Formula, Space group, System, Theory, Remark, Result
LiYBr4, P2/m, "+2% uniaxial strain along [010], other dimensions held", HSE06+D3, -, mean distance to the nearest neighbour 2.776 Å; shortest distance from Y to its first shell of neighbours 2.738 Å; longest distance from Y to its first shell of neighbours 2.833 Å
Mg2IrAg, P4/mmm, 193Ir nuclear gamma resonance (NGR) spectrum, r2SCAN, -, isomer shift against Ir metal (Ir) -0.28 mm/s
Cr4N, Cmmm, at 2.5 gigapascals, LDA, -, density of states within about 0.2 eV of the Fermi level 1.104 states/eV per atom
Pt8Ga2Sb, C2/m, -, r2SCAN, -, reflectance (450 nm) 51 %; reflectance (550 nm) 55 %; reflectance (633 nm) 58 %; reflectance (650 nm) 59 %
monolayer Bi2Se3/CoSi2(111) interface, -, -, r2SCAN+rVV10, -, unrelaxed work of separation 0.370 J/m²; spacing 2.91 Å; work function of the contact 5.216 eV; change of vacuum level on adding the sheet -0.168 eV
ScAg2Zn, F-43m, -, r2SCAN, -, plasma frequency 5.37 eV; rms Fermi velocity 5.32 ×10⁵ m/s; resistivity times mean free path 10.1 ×10⁻¹⁶ Ω m²
hexagonal La2O3, -, "diffusion of the Sn(La)-V(La) complex, q = -2", HSE06, this method missed its lab check, migration barrier (within the (0 0 1) plane) 1.42 eV
Bi2O5, C2/c, -, MACE-MPA-0 (machine-learned potential), -, lowest optical phonon at the zone centre (negative if imaginary) 63.81 cm⁻¹
ScF3(100) [Pm-3m]/CsPbBr3(010) [Pnma] junction, -, -, r2SCAN+rVV10 with HSE06 band edges, -, valence offset (film less substrate) -4.54 eV; conduction offset (film less substrate) 2.59 eV
AgCuHgZnBr6, C2, -, r2SCAN, -, electronic permittivity by r2SCAN 4.49
Si3NbO8, Cmmm, -, LDA, -, volume 9 Å³/atom
BaFe2P2, I4/mmm, -, r2SCAN, -, rms displacement along one axis at 298 K (Ba) 0.096 Å; rms displacement along one axis at 298 K (Fe) 0.079 Å; rms displacement along one axis at 298 K (P) 0.083 Å
CoI2·2H2O, P-1, -, r2SCAN+U+rVV10 shifted to the HSE06 gap, -, refractive index at 589 nm (at 24° from b) 1.86; refractive index at 589 nm (at 49° from c) 2.03; refractive index at 589 nm (at 19° from a) 2.04
zinc-blende SiGe, F-43m, -, vdW-DF-cx, -, calculated smallest direct gap 1.437 eV
NiHgC6N6, Fm-3m, -, HSE06, without LO-TO splitting, top optical phonon 2377 cm-1
SrAs2, P2_1/m, -, MACE-MPA-0 (machine-learned potential), -, energy of formation -0.8 eV/atom
SrZnIn, P-6m2, -, r2SCAN, -, width of hyperbolic range 0.00 eV; mean interband ε2 from 800 to 2500 nm 21
K2Mn(OH)6, R-3, -, r2SCAN+U, -, net moment 0.0 μB/atom
CoPd6Au, P4/mmm, -, r2SCAN, -, "sizes of spin moments (with spin-orbit coupling, Co) 2.34 μB; net spin moment (with spin-orbit coupling) 3.77 μB per formula unit"
SnSi9, I-4, constrained to the GeSi9 lattice, r2SCAN, -, calculated smallest direct gap 1.391 eV
MgZr3, Pm-3m, -, r2SCAN with the coupling to phonons, -, Sommerfeld coefficient γ in r2SCAN 13.25 mJ/(mol K²)
La8Co3Pd2, C2/m, -, r2SCAN, -, net moment 0.0 μB/atom
a-Sn0.39In0.38Hf0.23Ox, -, -, r2SCAN+rVV10, a learned potential made the glass, density 7.309 g/cm³; Young's modulus 123.475 GPa; mean coordination of the cations 5.870; mean bond length 2.108 Å; formation energy -2.234 eV/atom
wurtzite GaP, P63mc, "Ga and P on each other's sites, charge: 0", r2SCAN, -, energy to exchange two nearby atoms 3.08 eV